Calculated properties

ReB₂ on an α-Ga₂O₃ (0001) substrate | r2SCAN with HSE06 band edges (remark: this method failed its lab check) | electron Schottky barrier: 1.05 eV | hole Schottky barrier: 3.57 eV
Mg₂Sn (111) covered by Nb₃Pt (111) | r2SCAN+rVV10 with HSE06 band edges (remark: this method failed a lab check: a barrier's change between two metals on one substrate) | electron Schottky barrier: 0.08 eV | hole Schottky barrier: -0.03 eV
Pm-3m Ba3SnO(110) on Pnnm InS(100) | r2SCAN+rVV10 with HSE06 band edges (remark: this method failed a lab check: a barrier's change between two metals on one substrate) | electron Schottky barrier: 0.67 eV | hole Schottky barrier: 1.22 eV
PtGe on 6H-SiC(000-1) | r2SCAN with HSE06 band edges (remark: this method failed its lab check) | electron Schottky barrier: 1.20 eV | hole Schottky barrier: 1.71 eV
Y₂SiO₅ (201̄) covered by Nb (110) | r2SCAN+rVV10 with HSE06 band edges (remark: this method failed a lab check: a barrier's change between two metals on one substrate) | electron Schottky barrier: 2.02 eV | hole Schottky barrier: 4.54 eV
PdSi on a ZnO (101̄0) substrate | r2SCAN with HSE06 band edges (remark: this method failed its lab check) | electron Schottky barrier: -0.06 eV | hole Schottky barrier: 2.55 eV
GeS (100) covered by NbAs (001) | r2SCAN+rVV10 with HSE06 band edges (remark: this method failed a lab check: a barrier's change between two metals on one substrate) | electron Schottky barrier: 0.33 eV | hole Schottky barrier: 1.36 eV
amorphous Ti0.8B0.2O1.38N0.35 on GaN | r2SCAN with hybrid band edges (remark: a learned potential made the glass; this method failed a lab check: barrier for electrons) | conduction band offset (insulator relative to the semiconductor): 0.582 eV
P63/mmc Os(0001) on P21/c As2S3(010) | r2SCAN+rVV10 with HSE06 band edges (remark: this method failed a lab check: a barrier's change between two metals on one substrate) | electron Schottky barrier: 1.40 eV | hole Schottky barrier: 1.31 eV
CdZnTe₂ (001) [zincblende (100)] covered by tetragonal YSi₂ (001) | r2SCAN+rVV10 with HSE06 band edges (remark: this method failed a lab check: a barrier's change between two metals on one substrate) | electron Schottky barrier: 1.03 eV | hole Schottky barrier: 0.50 eV
TiPt₈ on an AlGaN₂ (0001) substrate | r2SCAN with HSE06 band edges (remark: this method failed its lab check) | electron Schottky barrier: 2.54 eV | hole Schottky barrier: 1.64 eV
RhTe₂/single-layer GaSe junction | r2SCAN+rVV10 with HSE06 band edges (remark: this method failed a lab check: a barrier's change between two contacts, against spectra) | electron Schottky barrier: 1.46 eV | hole Schottky barrier: 1.53 eV
Rh(001) on Sr-ended SrZrO3(101) (orthorhombic perovskite structure) | r2SCAN+rVV10 with HSE06 band edges | electron Schottky barrier: 2.10 eV
ScSi on a Si (111) substrate, with O segregation | r2SCAN with HSE06 band edges (remark: this method failed its lab check) | electron Schottky barrier: 0.37 eV | hole Schottky barrier: 0.74 eV
amorphous Al₀.₉Pr₀.₁O₁.₅/GaN | r2SCAN with hybrid band edges (remark: a learned potential made the glass; this method failed a lab check: barrier for electrons; 4f levels left out) | conduction band offset (insulator relative to the semiconductor): 2.643 eV
ThO₂ (111) covered by CuAl (001) | r2SCAN+rVV10 with HSE06 band edges (remark: this method failed a lab check: a barrier's change between two metals on one substrate) | electron Schottky barrier: 1.51 eV | hole Schottky barrier: 4.52 eV
NiGa on AlAs(110) | r2SCAN with HSE06 band edges (remark: this method failed a lab check: a barrier's change between two contacts on one III–V crystal; this method failed a lab check: a barrier's change between two nitrides or other such compounds on Si or Ge) | electron Schottky barrier: 0.720 eV | hole Schottky barrier: 1.27 eV
Pm-3m FeCo(110) on Ia-3 Sc2O3(110) | r2SCAN+rVV10 with HSE06 band edges (remark: this method failed a lab check: a barrier's change between two metals on one substrate) | electron Schottky barrier: 1.96 eV | hole Schottky barrier: 3.73 eV
monoclinic Ga₂O₃ (100) covered by TiAl₃ (001) | r2SCAN+rVV10 with HSE06 band edges (remark: this method failed a lab check: a barrier's change between two metals on one substrate) | electron Schottky barrier: 0.09 eV | hole Schottky barrier: 4.07 eV
Li₃Sb (100) covered by Zr (0001), fit 3 | r2SCAN+rVV10 with HSE06 band edges (remark: this method failed a lab check: a barrier's change between two metals on one substrate) | electron Schottky barrier: 0.0181 eV | hole Schottky barrier: 1.01 eV
film of Ni (001) on rock salt-type LiCl (110) | r2SCAN+rVV10 with HSE06 band edges | electron Schottky barrier: 3.62 eV
Tl on a Ga₂AsSb (110) substrate | r2SCAN with HSE06 band edges (remark: this method failed a lab check: a barrier's change between two contacts on one III–V crystal; this method failed a lab check: a barrier's change between two nitrides or other such compounds on Si or Ge) | electron Schottky barrier: 0.19 eV | hole Schottky barrier: 0.22 eV
ZnGeO₃ (0001) covered by ScS (100) | r2SCAN+rVV10 with HSE06 band edges (remark: this method failed a lab check: a barrier's change between two metals on one substrate) | electron Schottky barrier: 0.15 eV | hole Schottky barrier: 4.31 eV
KO (110) covered by Al (100), fit 4 | r2SCAN+rVV10 with HSE06 band edges (remark: this method failed a lab check: a barrier's change between two metals on one substrate) | electron Schottky barrier: 1.76 eV | hole Schottky barrier: 2.48 eV
Fm-3m NdS(100) on I4/mmm Sr2TiO4(001) | r2SCAN+rVV10 with HSE06 band edges (remark: this method failed a lab check: a barrier's change between two metals on one substrate; 4f levels left out) | electron Schottky barrier: -0.0325 eV | hole Schottky barrier: 3.57 eV
hexagonal ZnS (0001)A [4H polytype] covered by Pd (111) | r2SCAN+rVV10 with HSE06 band edges (remark: this method failed a lab check: a barrier's change between two metals on one substrate) | electron Schottky barrier: 1.99 eV | hole Schottky barrier: 1.46 eV; vs lab value: Pd on ZnS: Schottky barrier for electrons = 1.87 eV (300 K)
amorphous Zr₀.₉La₀.₁O₁.₁₉N₀.₅₁/GaN | r2SCAN with hybrid band edges (remark: a learned potential made the glass; this method failed a lab check: barrier for electrons) | conduction band offset (insulator relative to the semiconductor): 0.792 eV
film of Os (0001) on orthorhombic perovskite-type NaTaO₃ (120) | r2SCAN+rVV10 with HSE06 band edges | electron Schottky barrier: 0.81 eV
Fm-3m Cu(110) on Fm-3m LuN(100), fit 2 | r2SCAN+rVV10 with HSE06 band edges (remark: this method failed a lab check: a barrier's change between two metals on one substrate) | electron Schottky barrier: -0.0474 eV | hole Schottky barrier: 1.11 eV
AlP (110) covered by Sb₂Te (0001) | r2SCAN+rVV10 with HSE06 band edges (remark: this method failed a lab check: a barrier's change between two metals on one substrate) | electron Schottky barrier: 0.97 eV | hole Schottky barrier: 1.29 eV
film of Bi (0001) on wurtzite-type GaN (112̄0) | r2SCAN+rVV10 with HSE06 band edges | electron Schottky barrier: 1.25 eV
TaS₂/single-layer ZrS₂ junction | r2SCAN+rVV10 with HSE06 band edges (remark: this method failed a lab check: a barrier's change between two contacts, against spectra) | electron Schottky barrier: 1.016 eV | hole Schottky barrier: 0.97 eV